Calculated properties

| compound | symmetry | theory | remark | total magnetic moment per atom [μB/atom] |
|---|---|---|---|---|
| AcCoO3 | Pm-3m | r2SCAN+U | - | 0.40 |
| BaHf(BO3)2 | R-3 | r2SCAN+rVV10 | - | 0.00 |
| RbFe2As2 | I4/mmm | r²SCAN | - | 0.00 |
| CaICl | Pnma | r2SCAN+rVV10 | - | 0.00 |
| HgVF6 | P-1 | r2SCAN+U | - | 0.00 |
| SrPdGe | Pnma | r²SCAN | - | 0.00 |
| η-TiNi3 | - | r²SCAN | - | 0.00 |
| NaAgMoF6 | P-31c | r2SCAN+U | the magnetic order is undecided | 0.22 |
| K2Li2TiSe4 | I-42m | HSEsol | - | 0.00 |
| Rh2Te | Cmcm | PBE | - | 0.00 |
| Li2FeTcO6 | R-3 | r2SCAN+U | - | 0.00 |
| Lu2TaOs5Si2 | P4/mbm | PBE | - | 0.00 |
| ThC2 | I4/mmm | r²SCAN | - | 0.00 |
| Ir2ZnB2 | I4/mmm | PBE | - | 0.00 |
| Hf3CoN | Cmcm | r2SCAN+rVV10 | - | 0.14 |
| Ba2Ca | P-3m1 | r2SCAN+rVV10 | the magnetic order is undecided | 0.40 |
| Pb2PtI6 | P2_1/c | r2SCAN+rVV10 | - | 0.00 |
| CaTiGeO5 | C2/c | r²SCAN | - | 0.00 |
| B19 MoRh | - | r²SCAN | - | 0.00 |
| Li2TaSbO6 | Pnn2 | r²SCAN | - | 0.00 |
| Li3Sn | P3m1 | r²SCAN | - | 0.00 |
| MgZnGe2Te4 | P3m1 | r2SCAN+rVV10 | - | 0.00 |
| ZrW3Tc4 | Im-3m | PBEsol | - | 0.00 |
| MgAl2O4 spinel | - | r2SCAN+rVV10 | - | 0.00 |